crystal; symmetry; theory; result; experimental value
C12H14N2O2S2; P-1; r2SCAN+rVV10 shifted to the HSE06 gap; "refractive index at long wavelengths 1.82; electronic permittivity 3.32; refractive index at 589 nm 1.89; birefringence at long wavelengths 0.195; birefringence at 589 nm 0.252; Abbe number 16"; -
PbAlF5; I4/m; r2SCAN shifted to the HSE06 gap; "refractive index at long wavelengths 1.61; electronic permittivity 2.60; refractive index at 589 nm 1.63; birefringence at long wavelengths 0.009; birefringence at 589 nm 0.009; Abbe number 53"; -
Ba8As5F; I-4; r2SCAN+rVV10 shifted to the HSE06 gap; "refractive index at long wavelengths 2.84; electronic permittivity 8.09; refractive index at 589 nm 3.61; birefringence at long wavelengths 0.137; birefringence at 589 nm 0.019; onset of direct absorption at 1 per μm 1.58 eV"; -
MgSnTeO6; P-31c; r2SCAN shifted to the HSE06 gap; "refractive index at long wavelengths 1.93; electronic permittivity 3.73; refractive index at 589 nm 1.97; birefringence at long wavelengths 0.039; birefringence at 589 nm 0.032; Abbe number 28"; -
CsLi2TaSe4; Ama2; r2SCAN+rVV10 shifted to the HSE06 gap; "refractive index at long wavelengths 2.13; electronic permittivity 4.55; refractive index at 589 nm 2.26; birefringence at long wavelengths 0.032; birefringence at 589 nm 0.044; Abbe number 11"; -
YAgF4; Cmmm; r2SCAN shifted to the HSE06 gap; "refractive index at long wavelengths 1.50; electronic permittivity 2.25; refractive index at 589 nm 1.51; birefringence at long wavelengths 0.049; birefringence at 589 nm 0.051; Abbe number 67"; -
C16H12F5NO2; P2_1; r2SCAN+rVV10 shifted to the HSE06 gap; "refractive index at long wavelengths 1.72; electronic permittivity 2.95; refractive index at 589 nm 1.76; birefringence at long wavelengths 0.209; birefringence at 589 nm 0.242; Abbe number 21"; -
C11H15N3O3; P-1; r2SCAN+rVV10 shifted to the HSE06 gap; "refractive index at long wavelengths 1.72; electronic permittivity 2.94; refractive index at 589 nm 1.76; birefringence at long wavelengths 0.370; birefringence at 589 nm 0.439; Abbe number 19"; -
CsMnZr6I14; Cmce; r2SCAN+rVV10 shifted to the HSE06 gap; "refractive index at long wavelengths 2.56; electronic permittivity 6.54; refractive index at 589 nm 2.85; birefringence at long wavelengths 0.023; birefringence at 589 nm 0.026; onset of direct absorption at 1 per μm 1.72 eV"; -
Ca4Al6O12Te; I-43m; r2SCAN shifted to the HSE06 gap; "refractive index at long wavelengths 1.71; electronic permittivity 2.91; refractive index at 589 nm 1.75; Abbe number 26; onset of direct absorption at 1 per μm 4.21 eV; calculated onset above band gap 0.03 eV"; -
Ba2MgMoO6; Fm-3m; r2SCAN shifted to the HSE06 gap; "refractive index at long wavelengths 2.20; electronic permittivity 4.82; refractive index at 589 nm 2.29; Abbe number 17; onset of direct absorption at 1 per μm 3.78 eV; calculated onset above band gap 0.32 eV"; -
KAg3HfS4; P-43m; r2SCAN+rVV10 shifted to the HSE06 gap; "refractive index at long wavelengths 2.17; electronic permittivity 4.73; refractive index at 589 nm 2.28; onset of direct absorption at 1 per μm 3.14 eV; calculated onset above band gap 0.72 eV; onset of direct absorption at 10 per μm 4.27 eV"; -
Ba2OsN4; P21/m; r2SCAN shifted to the HSE06 gap; "refractive index at long wavelengths 2.32; electronic permittivity 5.36; refractive index at 589 nm 2.45; birefringence at long wavelengths 0.046; birefringence at 589 nm 0.062; Abbe number 11"; -
Cs2BaThSe4; P2/m; r2SCAN+rVV10 shifted to the HSE06 gap; "refractive index at long wavelengths 2.19; electronic permittivity 4.80; refractive index at 589 nm 2.33; birefringence at long wavelengths 0.097; birefringence at 589 nm 0.130; onset of direct absorption at 1 per μm 3.19 eV"; -
Li2MnCl4; Imma; r2SCAN+U shifted to the HSE06 gap; "refractive index at long wavelengths 1.71; electronic permittivity 2.94; refractive index at 589 nm 1.74; birefringence at long wavelengths 0.015; birefringence at 589 nm 0.016; Abbe number 46"; -
Pb4O(PO4)2; P2_1/c; r2SCAN shifted to the HSE06 gap; "refractive index at long wavelengths 2.00; electronic permittivity 3.98; refractive index at 589 nm 2.05; birefringence at long wavelengths 0.034; birefringence at 589 nm 0.038; Abbe number 26"; -
Rb8Ga5H15; Fd-3; r2SCAN shifted to the HSE06 gap; "refractive index at long wavelengths 1.84; electronic permittivity 3.39; refractive index at 589 nm 1.93; Abbe number 13; onset of direct absorption at 1 per μm 3.71 eV; calculated onset above band gap 0.04 eV"; -
cubic Rb2MnF6; -; r2SCAN+U shifted to the HSE06 gap; "refractive index at long wavelengths 1.52; electronic permittivity 2.30; refractive index at 589 nm 1.53; Abbe number 47; onset of direct absorption at 1 per μm 5.97 eV; calculated onset above band gap 0.23 eV"; Rb2MnF6 (hexagonal, K2MnF6 type, P63mc): refractive index = 1.5 (approximate, mean of weakly birefringent crystal)
MnUO4; Cmmm; r2SCAN+U shifted to the HSE06 gap; "refractive index at long wavelengths 2.34; electronic permittivity 5.50; refractive index at 589 nm 2.85; birefringence at long wavelengths 0.145; birefringence at 589 nm 0.575; onset of direct absorption at 1 per μm 2.01 eV"; -
Sr2CaP2; Ibam; r2SCAN+rVV10 shifted to the HSE06 gap; "refractive index at long wavelengths 2.57; electronic permittivity 6.63; refractive index at 589 nm 3.08; birefringence at long wavelengths 0.119; birefringence at 589 nm 0.108; onset of direct absorption at 1 per μm 2.01 eV"; -
K3Ac2BiSe6; C2/m; r2SCAN shifted to the HSE06 gap + SOC; "refractive index at long wavelengths 2.44; electronic permittivity 5.95; refractive index at 589 nm 2.73; birefringence at long wavelengths 0.155; birefringence at 589 nm 0.243; Abbe number 4.2"; -
Rb2ZnCoF6; Fm-3m; r2SCAN+U shifted to the HSE06 gap; "refractive index at long wavelengths 1.53; electronic permittivity 2.34; refractive index at 589 nm 1.54; Abbe number 82; onset of direct absorption at 1 per μm 6.66 eV; calculated onset above band gap 1.49 eV"; -
RbTh2(PO4)3; C2/c; r2SCAN shifted to the HSE06 gap; "refractive index at long wavelengths 1.72; electronic permittivity 2.95; refractive index at 589 nm 1.73; birefringence at long wavelengths 0.037; birefringence at 589 nm 0.038; Abbe number 70"; -
Ge2SiF8; C2/m; r2SCAN+rVV10 shifted to the HSE06 gap; "refractive index at long wavelengths 1.55; electronic permittivity 2.40; refractive index at 589 nm 1.57; birefringence at long wavelengths 0.042; birefringence at 589 nm 0.046; Abbe number 44"; -